Calculated properties

With r²SCAN+rVV10, we obtain for P-6m2 LiPd(0001) on P21/c Mg3P2O8(011) a shortest distance across of 1.87 Å and an interface dipole of 0.21 eV. With r²SCAN, we obtain for BaLaNO [R3m] (-0.8% biaxial strain in the (0001) plane) a hole mass (harmonic mean over directions) of 1.104 m_e, an energy relative to the unstrained cell of 1.669 meV/atom and a mean in-plane stress, positive in tension of -1.516 GPa. With r²SCAN, we obtain for Zn2CuLa8 [C2/m, #12] an electrons per atom (filled shells, La 5d) of 2.4, a band centre from the Fermi level (filled shells, La 5d) of -1.15 eV, an electrons per atom (filled shells, La 4f) of 0.1, a band centre from the Fermi level (filled shells, La 4f) of -0.79 eV, an electrons per atom (filled shells, Cu 3d) of 9.7 and a band centre from the Fermi level (filled shells, Cu 3d) of -3.17 eV. Calculations on K_C in 4H-SiC (Wyckoff position 2b at (1/3, 2/3, 0.44)) with r²SCAN with HSE06 band edges (remark: further charges may be stable) yield a transition level above valence band (0/-1) of 2.60 eV, a transition level below conduction band (0/-1) of 0.54 eV, a transition level above valence band (-1/-2) of 2.89 eV and a transition level below conduction band (-1/-2) of 0.25 eV. With r²SCAN, we obtain for FeSr3O6 [P21/c, #14] a formation energy of -2.29 eV/atom. With r²SCAN, we obtain for KYP2S7 [P21/c] a mean Bader basin volume (K) of 22.7 Å³, a mean Bader basin volume (Y) of 14.8 Å³, a mean Bader basin volume (P) of 10.0 Å³ and a mean Bader basin volume (S) of 30.1 Å³. Calculations on the 193Ir Mössbauer spectrum of Zn4Ir3Ni [I4/mmm, #139] with r²SCAN yield a mean isomer shift against Ir metal of -1.03 mm/s. With r²SCAN, we obtain for Hg6S2TeSe3 [P1, #1] a volume of 29.3 Å³/atom.